Computed values

Ni3In7 with Au on 1 of 6 Ni sites and Bi on 3 of 14 In sites by r²SCAN (remark: it fails the test of stability) -> volume change on formation from the elements -10.1 %, ΔHf -0.0824 eV/atom, signed distance to the convex hull of competing phases (negative if stable) 0.10 eV/atom
Ni2Ga with Pd on 5 of 16 Ni sites and Al on 2 of 8 Ga sites by r²SCAN (remark: it fails the test of stability) -> volume change on formation from the elements -12.02 %, ΔHf -0.4313 eV/atom, signed distance to the convex hull of competing phases (negative if stable) 0.0493 eV/atom
PdSn with Au on 1 of 12 Pd sites and Sb on 6 of 12 Sn sites by r²SCAN -> volume change on formation from the elements -8.26 %, ΔHf -0.4777 eV/atom, signed distance to the convex hull of competing phases (negative if stable) -0.0012 eV/atom
PtAl with nickel occupying 1 out of 12 platinum sites and gallium occupying 5 out of 12 aluminum sites by r²SCAN -> volume change on formation from the elements -10.0 %, ΔHf -0.901 eV/atom, signed distance to the convex hull of competing phases (negative if stable) 0.0058 eV/atom